First-principles data

r2SCAN gives the (101) facet of tetragonal ZnMgSi<sub>2</sub>P<sub>4</sub> (space group #82) (terminated by half a plane of P, with Zn beneath, from the bulk band edges) a surface ionisation energy of 6.1 eV. r2SCAN gives the (10-11) surface of AgInMo2O8 (space group P-3m1) (ending in half a plane of Ag over O, from the bulk band edges) a surface ionisation energy of 7.4 eV. r²SCAN+U predicts that the (001) facet of tetragonal MnSr<sub>2</sub>O<sub>4</sub> (space group #139) (O-terminated, with Sr beneath, from the bulk band edges) has a surface ionisation energy of 3.9 eV. HISS gives the (100) facet of orthorhombic Bi<sub>2</sub>CdCa<sub>2</sub> (space group #36) (9.5-Å-thick slab) a surface ionisation energy of 4.3 eV.